## zinc-blende GaP
GFN1-xTB (tight binding) results
unit cell volume: 180.2 Å³
number of formula units Z: 4

## L11 NiCu
LDA results
unit cell volume (hexagonal axes): 62.52 Å³
number of atoms in the cell: 6

## BaSc₂ZrO₆ (space group P4/mmm)
r²SCAN results
cell volume V: 129.8 Å³
number of atoms in the cell: 10

## rhombohedral NaAsF₆
r²SCAN results
cell volume V (hexagonal axes, Z = 3): 330.0 Å³